First-principles data

We ran DFT-r2SCAN on GaAl3AsSb3 (space group R3m, rhombohedral) and found that its effective mass of electrons is 0.10 m_0.
When Lu4O4HF3 (space group Pm, monoclinic) is calculated with OFR2 (remark: doubtful), the effective mass of electrons is 1.36 m_0.
We ran r2SCAN+rVV10 on ZnIn2Te3Se (space group P1, triclinic) and found that its effective mass of electrons is 0.16 m_0.
We ran DFT-r2SCAN on SrBa3S4 (space group P4/mmm) (remark: doubtful) and found that its effective mass of electrons is 0.45 m_0.